r2SCAN meta-GGA gives the GaZnZrMg (1 0 0) surface (Pmmm) (outermost layer MgZr, subsurface ZnGa and, on the other side, outermost layer ZnGa, subsurface MgZr) a surface energy γ̄ (mean of top and bottom surfaces) of 1.82 J m-2 and an isotropic part of the mean tensile surface stress of -0.3 N/m.
TM predicts that Sn3VS7Se (P3m1) has a total magnetic moment per atom of 0.1 μ_B/atom.
r2SCAN meta-GGA predicts that InMg11Y (C2/m) has a reflectance at 450 nm of 80 %, a reflectance at 550 nm of 78 %, a reflectance at 633 nm of 78 % and a reflectance at 650 nm of 78 %.
HSE06 hybrid DFT predicts that Pd3V2 (I4/mmm) has a formation enthalpy of -0.3 eV/atom.